Calculated properties

crystal; space group; functional; remark; total spin moment [μB/formula unit]
Mo5V5Si6; Amm2, orthorhombic; DFT (r2SCAN); -; 0.00
Mo9PtCoCu; P4mm; DFT-PBEsol; -; 0.47
Sn3InBa; I4mm, tetragonal; DFT (r2SCAN); -; 0.00
FePrO4; Cmc2_1, orthorhombic; DFT (r2SCAN); 4f moments left out; 0.00
Os4Ru4VTi3Ge4; P-43m, cubic; DFT-PBEsol; -; 0.94
Ga3Co4Mn; R-3m, rhombohedral; DFT (r2SCAN); other calculations of this phase find no net moment; 5.79
Mg14Cd10Zn3Se26; R3m; DFT (r2SCAN); -; 0.00
Ti2Ga2Al3Ge; C222; DFT (r2SCAN); -; 0.00
Pt3Rh3IrFe2; Cm, monoclinic; DFT-PBEsol; not the ground state; 6.34
Au2SrO2; I4_1/amd, tetragonal; DFT (r2SCAN); -; 0.00
Y2Te5; Cmcm, orthorhombic; r2SCAN+D4; -; 0.00
Mn6SSe4Te; P3m1, trigonal; DFT-PBEsol; another spin order may be lower; 28.94
BeMg3S4; P-43m, cubic; HSEsol; -; 0.00
shannonite (Pb2O4C); -; DFT (r2SCAN); -; 0.00
CuCoO2; P63/mmc; DFT (r2SCAN); -; 0.00
BC2N; Pm, monoclinic; r2SCAN+rVV10; -; 0.00
Ga2Mn2O5; Ima2, orthorhombic; PBE+U; -; 0.00
Co2Ta; Cmcm, orthorhombic; DFT (r2SCAN); another spin order may be lower; 3.19
MnW3B8; Fmmm; DFT (r2SCAN); not the ground state; 4.18
OsFeSi2; P2_1, monoclinic; DFT (r2SCAN); -; 2.0
AuPt4CrP; P4/mmm, tetragonal; LDA (VWN); another spin order may be lower; 3.73
Hg2SiS4; I-4; r2SCAN+rVV10; -; 0.00
Cu3LaS3; R-3c, rhombohedral; HSE06+D3; -; 0.00
NiPb2F6; P4_2/ncm, tetragonal; r2SCAN+U; -; 0.00
Na3Sr2RuO6; C2/m; DFT (r2SCAN); -; 0.00
PdFe7; Pmmm, orthorhombic; DFT (r2SCAN); another spin order may be lower; 19.79
Co3Mn5As4; Pm, monoclinic; DFT (r2SCAN); -; 10.05
SnCdAg2Se3S; P1, triclinic; DFT (r2SCAN); -; 0.00
Fe7Nb4Ge6; Im-3m, cubic; DFT-PBEsol; -; 2.52
Cs3AgSn4; Pmmn; r2SCAN+rVV10; -; 0.00
Ce2PuSb2N2; C2/m; DFT (r2SCAN); -; 0.00
ZnFe6; P4/nmm, tetragonal; DFT (r2SCAN); -; 0.00